Calculated properties

Compound, Space group, Functional, Result
HfZr6Zn, Pm-3, r2SCAN, bare intraband plasma frequency ħω_p 3.12 eV; lowest plasmon energy 16.35 eV; plasmonic FOM (−Re ε/Im ε) at 633 nm 0.37; solar energy absorption of an opaque layer 33 %; luminous transmittance T_lum for a 10 nm thin film 20 %; mean imaginary part of the interband dielectric function from 800 to 2500 nm 61
La2Cu15Ag2, R-3m, r2SCAN, bare intraband plasma frequency ħω_p 3.62 eV; smallest principal Drude plasma energy ħω_p 3.20 eV; lowest plasmon energy 8.08 eV; plasmonic FOM (−Re ε/Im ε) at 633 nm 0.84; solar energy absorption of an opaque layer 29 %; luminous transmittance T_lum for a 10 nm thin film 33 %
Y4SnTe3, Cmmm, r²SCAN+rVV10, bare intraband plasma frequency ħω_p 4.18 eV; smallest principal Drude plasma energy ħω_p 4.08 eV; lowest plasmon energy 15.57 eV; solar energy absorption of an opaque layer 59 %; luminous transmittance T_lum for a 10 nm thin film 46 %; width of the hyperbolic frequency range 0.00 eV
HoZnSn2, P4/nmm, r2SCAN, bare intraband plasma frequency ħω_p 5.31 eV; smallest principal Drude plasma energy ħω_p 4.04 eV; lowest plasmon energy 14.15 eV; solar energy absorption of an opaque layer 39 %; luminous transmittance T_lum for a 10 nm thin film 17 %; width of the hyperbolic frequency range 0.00 eV
Sr2La3Si7, P-62m, r2SCAN, bare intraband plasma frequency ħω_p 2.17 eV; smallest principal Drude plasma energy ħω_p 1.32 eV; lowest plasmon energy 13.27 eV; solar energy absorption of an opaque layer 50 %; luminous transmittance T_lum for a 10 nm thin film 26 %; width of the hyperbolic frequency range 0.00 eV
RhCuZn3, Cmcm, r2SCAN, bare intraband plasma frequency ħω_p 5.74 eV; smallest principal Drude plasma energy ħω_p 5.16 eV; lowest plasmon energy 13.10 eV; plasmonic FOM (−Re ε/Im ε) at 633 nm 0.67; solar energy absorption of an opaque layer 32 %; luminous transmittance T_lum for a 10 nm thin film 36 %
PtCuAu, I4mm, r2SCAN, bare intraband plasma frequency ħω_p 7.07 eV; smallest principal Drude plasma energy ħω_p 6.72 eV; plasmonic FOM (−Re ε/Im ε) at 633 nm 0.57; solar energy absorption of an opaque layer 32 %; luminous transmittance T_lum for a 10 nm thin film 26 %; width of the hyperbolic frequency range 0.00 eV
Ag2Ga7, P-31m, r2SCAN, bare intraband plasma frequency ħω_p 8.51 eV; smallest principal Drude plasma energy ħω_p 7.72 eV; lowest plasmon energy 13.07 eV; plasmonic FOM (−Re ε/Im ε) at 633 nm 1.3; solar energy absorption of an opaque layer 14 %; luminous transmittance T_lum for a 10 nm thin film 10 %